Computed values

| Compound | Symmetry | Method | Result | lab value |
|---|---|---|---|---|
| MgMnV2O6 | Cm | r2SCAN+U | ΔE$_{hull}$ 36 meV atom⁻¹; calculated density 3.20 g/cm³ | - |
| AgLi$_{4}$Cl$_{6}$ | Cc | r²SCAN | ΔE$_{hull}$ 38 meV atom⁻¹; crystal binding energy relative to isolated atoms 3.16 eV per atom; calculated density 2.46 g/cm³ | - |
| MoPaCeO$_{6}$ | P$\bar{3}$1c | r2SCAN+U | ΔE$_{hull}$ 169 meV atom⁻¹; calculated density 7.20 g/cm³ | - |
| WCuCa$_{2}$O$_{6}$ | P2$_{1}$/c | r²SCAN | ΔE$_{hull}$ 50 meV atom⁻¹; crystal binding energy relative to isolated atoms 5.81 eV per atom; calculated density 6.07 g/cm³; formation energy with SOC -2.496 eV per atom | - |
| Nb$_{6}$SrTl$_{2}$Cl$_{18}$ | R$\bar{3}$ | r²SCAN | ΔE$_{hull}$ 0.0 meV atom⁻¹; crystal binding energy relative to isolated atoms 4.18 eV per atom; calculated density 4.21 g/cm³; formation energy with SOC -1.653 eV per atom | - |
| N$_{2}$H$_{8}$MnF$_{6}$ | P6$_{3}$mc | r2SCAN+U+rVV10 | ΔE$_{hull}$ 31 meV atom⁻¹; calculated density 2.55 g/cm³ | - |
| rhombohedral CuSc2SbO6 | R3 | r²SCAN | ΔE$_{hull}$ 103 meV atom⁻¹; crystal binding energy relative to isolated atoms 5.63 eV per atom; calculated density 5.15 g/cm³; formation energy with SOC -2.472 eV per atom | - |
| SnCuTlCl$_{6}$ | P$\bar{3}$1c | r2SCAN+rVV10 | ΔE$_{hull}$ 63 meV atom⁻¹; crystal binding energy relative to isolated atoms 3.05 eV per atom; calculated density 3.99 g/cm³; formation energy with SOC -1.047 eV per atom | - |
| δ-CdI$_{2}$O$_{6}$ | - | r2SCAN+rVV10 | ΔE$_{hull}$ 6 meV atom⁻¹; crystal binding energy relative to isolated atoms 3.02 eV per atom; calculated density 5.51 g/cm³; formation energy with SOC -0.633 eV per atom | CdI2O6 (phase not stated): density = 6.48 g/cm³ (298 K) |
| Al$_{3}$ScY$_{5}$ | P$\bar{6}$2m | r²SCAN | ΔE$_{hull}$ 22 meV atom⁻¹; crystal binding energy relative to isolated atoms 4.25 eV per atom; calculated density 4.08 g/cm³ | - |
| C$_{8}$H$_{10}$CuN$_{6}$S$_{2}$ | P$\bar{1}$ | r2SCAN+rVV10 | ΔE$_{hull}$ 198 meV atom⁻¹; crystal binding energy relative to isolated atoms 4.62 eV per atom; calculated density 1.82 g/cm³ | - |
| MoCa$_{2}$N$_{3}$ | P$\bar{1}$ | r²SCAN | ΔE$_{hull}$ 68 meV atom⁻¹; crystal binding energy relative to isolated atoms 5.13 eV per atom; calculated density 4.01 g/cm³ | - |
| In$_{2}$Ba$_{4}$O$_{7}$ | Cmcm | r2SCAN+rVV10 | ΔE$_{hull}$ 89 meV atom⁻¹; crystal binding energy relative to isolated atoms 5.07 eV per atom; calculated density 6.10 g/cm³ | - |
| Cu$_{4}$Ca$_{3}$Ba$_{2}$Tl$_{2}$O$_{12}$ (Tl-2234) | - | r2SCAN+U | ΔE$_{hull}$ 5 meV atom⁻¹; calculated density 6.56 g/cm³; formation energy with SOC -1.864 eV per atom | - |
| Be$_{2}$CeNaH$_{8}$ | R$\bar{3}$ | r²SCAN | ΔE$_{hull}$ 0.0 meV atom⁻¹; crystal binding energy relative to isolated atoms 2.97 eV per atom; calculated density 2.66 g/cm³ | - |
| C$_{15}$H$_{11}$ClN$_{2}$O$_{3}$ | P$\bar{1}$ | r2SCAN+rVV10 | ΔE$_{hull}$ 369 meV atom⁻¹; crystal binding energy relative to isolated atoms 5.12 eV per atom; calculated density 1.50 g/cm³ | - |